Crystal, Space group, Case, Method, "Share of the lattice thermal conductivity that is tunnelling between modes at 300 K by the Boltzmann equation in HSE06, with one element's mass changed [%]", "Share of the heat-carrying phonons' scattering that is by four-phonon collisions at 300 K by the Boltzmann equation in HSE06, with one element's mass changed [%]", "Free path beyond which half of the heat is carried at 300 K by the Boltzmann equation in HSE06, with one element's mass changed [nm]", "Lattice thermal conductivity along a at 300 K by the Boltzmann equation in HSE06, with one element's mass changed [W/(m K)]", "Lattice thermal conductivity along b at 300 K by the Boltzmann equation in HSE06, with one element's mass changed [W/(m K)]", "Lattice thermal conductivity along c at 300 K by the Boltzmann equation in HSE06, with one element's mass changed [W/(m K)]"
Sc2TiO5, Cmc21, "temperature: 300, mass of: Ti, mass: 16.0", "Boltzmann equation in the hybrid HSE06, with Ti's mass set to 16", 6.09, 8.8, 47.2, 10.58, 8.20, 10.55